Calculated properties

According to a learned potential, non-crystalline Se62Ge21Sb17 has a mass density (ρ) of 4.525 g/cc, a number density n of 32.090 atoms/nm³ and a mean coordination number ⟨r⟩ of 2.652.
At the PET-OMat-S (machine-learned potential) level, trigonal YScN2 (P3m1) shows a V/N of 13.1 Å3/atom.
At the DFT-PBEsol level, hexagonal LiBa2AgP2 (P-6m2) (remark: doubtful) shows an average high-frequency dielectric constant of 11.18 and a polarization-averaged long-wavelength refractive index of 3.344.
According to DFT (r2SCAN), hexagonal YMn3B2 (30-31) (P6/mmm) has an electron work function of 3.67 eV.